First-principles data

1. Pm-3m CoGa(111) on P63/mmc BN(0001): r2SCAN+rVV10 with HSE06 band edges (remark: this method failed a lab check: a barrier's change between two metals on one substrate) electron Schottky barrier 2.32 eV, hole Schottky barrier 3.20 eV
2. β-MoTe₂(001) contact to orthorhombic AlGaN₂(010) [wurtzite (10-10)]: r2SCAN+rVV10 with HSE06 band edges (remark: this method failed a lab check: a barrier's change between two metals on one substrate) electron Schottky barrier 2.41 eV, hole Schottky barrier 1.98 eV
3. Os on CdS(10-10): r2SCAN with HSE06 band edges (remark: this method failed a lab check: a barrier's change between two contacts on one III–V crystal; this method failed a lab check: a barrier's change between two nitrides or other such compounds on Si or Ge) electron Schottky barrier 0.00 eV, hole Schottky barrier 2.16 eV; vs expt.: Os on CdS: Schottky barrier for electrons = 0.53 eV (300 K, n-type, highest reported value)
4. Pbam Ti9Se2(100) on R-3m KDyS2(0001): r2SCAN+rVV10 with HSE06 band edges (remark: this method failed a lab check: a barrier's change between two metals on one substrate; 4f levels left out) electron Schottky barrier 0.04 eV, hole Schottky barrier 3.12 eV
5. scheelite-type CaMoO₄(112) with a Cu(111) overlayer: r2SCAN+rVV10 with HSE06 band edges electron Schottky barrier 0.63 eV
6. monolayer α-In2Se3 (octahedral In down) on Cr(100): r2SCAN+rVV10 with HSE06 band edges (remark: the sheet didn't stay whole; this method failed a lab check: a barrier's change between two contacts, against spectra) electron Schottky barrier 0.241 eV, hole Schottky barrier 1.30 eV
7. hexagonal Zr(0001) contact to cubic AlSb(111)B, lattice match 2: r2SCAN+rVV10 with HSE06 band edges (remark: this method failed a lab check: a barrier's change between two metals on one substrate) electron Schottky barrier 1.20 eV, hole Schottky barrier 0.356 eV
8. CrB/Ga₂AsP(001) stack: r2SCAN with HSE06 band edges (remark: this method failed its lab check) electron Schottky barrier 1.20 eV, hole Schottky barrier 0.61 eV
9. YZn/Si(110) stack: r2SCAN with HSE06 band edges (remark: this method failed its lab check) electron Schottky barrier 0.31 eV, hole Schottky barrier 0.81 eV
10. B2 TmTl(110) contact to cubic perovskite RbCaF₃(110): r2SCAN+rVV10 with HSE06 band edges (remark: this method failed a lab check: a barrier's change between two metals on one substrate; 4f levels left out) electron Schottky barrier 1.25 eV, hole Schottky barrier 7.47 eV
11. monoclinic TaSb₂(201̄) contact to B1 MgO(100): r2SCAN+rVV10 with HSE06 band edges (remark: this method failed a lab check: a barrier's change between two metals on one substrate) electron Schottky barrier 4.77 eV, hole Schottky barrier 1.92 eV
12. pseudobrookite-type Ta₃N₅(110) with a V(110) overlayer: r2SCAN+rVV10 with HSE06 band edges electron Schottky barrier 0.28 eV
13. orthorhombic ZrPtGe(001) contact to cubic GaAs(111)B: r2SCAN+rVV10 with HSE06 band edges (remark: this method failed a lab check: a barrier's change between two metals on one substrate) electron Schottky barrier 0.87 eV, hole Schottky barrier 0.44 eV
14. Al₂O₃(100) (β-gallia type) with an Ag(111) overlayer: r2SCAN+rVV10 with HSE06 band edges electron Schottky barrier 2.66 eV; vs expt.: Ag on Al2O3: Schottky barrier for electrons = 2.71 eV (film, 77 K, thermally grown AlOx, 2.5 nm, Fowler-Nordheim tunnelling onset)
15. Pm-3m TiRu(110) on R-3c LaAlO3(11-20): r2SCAN+rVV10 with HSE06 band edges (remark: this method failed a lab check: a barrier's change between two metals on one substrate) electron Schottky barrier 1.09 eV, hole Schottky barrier 4.15 eV
16. tetragonal Ta₅Ge₃(101) contact to monoclinic ScAl₃N₄(010) [wurtzite (11-20)]: r2SCAN+rVV10 with HSE06 band edges (remark: this method failed a lab check: a barrier's change between two metals on one substrate) electron Schottky barrier 1.74 eV, hole Schottky barrier 3.30 eV
17. monolayer WSSe (S side down)/Cu(111) interface: r2SCAN+rVV10 with HSE06 band edges (remark: this method failed a lab check: a barrier's change between two contacts, against spectra) electron Schottky barrier 0.401 eV, hole Schottky barrier 1.53 eV
18. orthorhombic AuSn₄(110) contact to monoclinic HgCdO₂(100): r2SCAN+rVV10 with HSE06 band edges (remark: this method failed a lab check: a barrier's change between two metals on one substrate) electron Schottky barrier -0.0911 eV, hole Schottky barrier 1.94 eV
19. cubic RuAl(100) contact to hexagonal Si₃N₄(101̄0): r2SCAN+rVV10 with HSE06 band edges (remark: this method failed a lab check: a barrier's change between two metals on one substrate) electron Schottky barrier 3.20 eV, hole Schottky barrier 2.59 eV
20. orthorhombic VB(001) contact to orthorhombic GeS(100): r2SCAN+rVV10 with HSE06 band edges (remark: this method failed a lab check: a barrier's change between two metals on one substrate) electron Schottky barrier 0.34 eV, hole Schottky barrier 1.35 eV
21. ScIn₃/GaP(001) stack: r2SCAN with HSE06 band edges (remark: this method failed its lab check) electron Schottky barrier 0.85 eV, hole Schottky barrier 1.38 eV
22. scheelite-type CaMoO₄(001) with a Rh(111) overlayer: r2SCAN+rVV10 with HSE06 band edges electron Schottky barrier 1.04 eV
23. Ir/β-Ga₂O₃(010) stack: r2SCAN with HSE06 band edges (remark: this method failed its lab check) electron Schottky barrier 1.16 eV, hole Schottky barrier 3.02 eV; vs expt.: Ir on Ga2O3 (β): Schottky barrier for electrons = 1.29 eV (n-type, e-beam evaporated contact, ideality factor 1.45, I-V)
24. VCoSi on CdSe(10-10): r2SCAN with HSE06 band edges (remark: this method failed its lab check) electron Schottky barrier -0.04 eV, hole Schottky barrier 1.46 eV
25. ZrRu/diamond(001) stack: r2SCAN with HSE06 band edges (remark: this method failed its lab check) electron Schottky barrier 4.42 eV, hole Schottky barrier 0.88 eV
26. tetragonal YSi₂(103) contact to tetragonal MgF₂(100): r2SCAN+rVV10 with HSE06 band edges (remark: this method failed a lab check: a barrier's change between two metals on one substrate) electron Schottky barrier 2.58 eV, hole Schottky barrier 7.05 eV
27. hexagonal NiAs(101̄0) contact to rhombohedral CuRhO₂(011̄2): r2SCAN+rVV10 with HSE06 band edges (remark: this method failed a lab check: a barrier's change between two metals on one substrate) electron Schottky barrier 1.25 eV, hole Schottky barrier 1.04 eV
28. Bi on diamond(001): r2SCAN with HSE06 band edges (remark: this method failed its lab check) electron Schottky barrier 4.26 eV, hole Schottky barrier 1.03 eV
29. TiPt8 on Ge(001): r2SCAN with HSE06 band edges (remark: this method failed its lab check) electron Schottky barrier 0.55 eV, hole Schottky barrier 0.10 eV
30. PtGe₂/InAlP₂(001) stack: r2SCAN with HSE06 band edges (remark: this method failed a lab check: a barrier's change between two contacts on one III–V crystal; this method failed a lab check: a barrier's change between two nitrides or other such compounds on Si or Ge) electron Schottky barrier 1.34 eV, hole Schottky barrier 0.89 eV
31. hexagonal BaAg₅(112̄1) contact to orthorhombic SnWO₄(010): r2SCAN+rVV10 with HSE06 band edges (remark: this method failed a lab check: a barrier's change between two metals on one substrate) electron Schottky barrier 0.161 eV, hole Schottky barrier 1.62 eV
32. face-centered cubic Pt(110) contact to cubic Cu₃TaS₄(110), lattice match 2: r2SCAN+rVV10 with HSE06 band edges (remark: this method failed a lab check: a barrier's change between two metals on one substrate) electron Schottky barrier 1.56 eV, hole Schottky barrier 1.29 eV